First-principles data

[optB86b-vdW] Pa2Ti (P-3m1): unit cell volume (Z = 1) = 66.81 Å³
[HSE06+D3] C5H8Te3 (C2/c): volume of the conventional unit cell (64 atoms) = 1009 Å³
[PET-OMat-S (machine-learned potential)] MgCdMo2O8 (P2): cell volume (12 atoms) = 145.7 Å³, volume per atom = 12.14 Å³
[BEEF-vdW] BaPtSb2 (P2/m): cell volume V (Z = 1) = 122.6 Å³
[GGA-PBEsol] CaCu2Si2 (I4/mmm): cell volume (10 atoms) = 158.5 Å³
[r²SCAN] Sc5Ni4Ir (P4/mmm): unit-cell volume = 157.9 Å³, number of formula units Z = 1
[GGA-PBE] GeSiN2O (Cc): conventional cell volume = 263.3 Å³, number of atoms in the cell = 20
[r²SCAN] MnO2 (Pbca): volume of the conventional unit cell = 229.2 Å³, number of atoms in the cell = 24